With DFT (r2SCAN), we obtain for Sr3Ga4Sn2 (C2/m) an electronic DOS at the Fermi energy of 0.26 per eV per atom. With DFT (r2SCAN), we obtain for Cr5Si3 (I4/mcm, no. 140) a K_0 of 140 GPa. With r2SCAN+U, we obtain for Fe5O3F7 (C2) an absolute difference between majority- and minority-spin VBM energies of 1.13 eV and an opposite-spin conduction band edge above the CBM of 0.23 eV. With rVV10, we obtain for Zr3MoS4Se2Te2 (P1, no. 1) (remark: doubtful: it relaxed to a cell whose proportions differ from the given one's by over 8%) a density of states within about 0.4 eV of the Fermi energy of 0.495 states/eV per atom, a degree of spin polarisation around E_F of 3.69 %, a maximum local spin moment of 1.004 Bohr magnetons and a Mo2S2SeTe–Zr2S2SeTe mixing energy (Cm endmembers as reference) of 50.15 meV atom⁻¹. With hybrid DFT (HSE06), we obtain for half-Heusler DyPdBi (remark: 4f levels left out) a theoretical E_g^dir of 0.24 eV. Calculations on PbTaF6 (R-3) with hybrid DFT (HSE06) yield a wavenumber of the lowest-lying optical phonon at the Brillouin zone centre (negative if imaginary) of 35.48 cm-1. With hybrid DFT (HSE06), we obtain for LiAc4RhO8 (Cmmm, no. 65) a theoretical electronic band gap of 1.83 eV. With DFT (r2SCAN), we obtain for ZrTa2AlC2 (P63/mmc, no. 194) a K_0 of 209 GPa.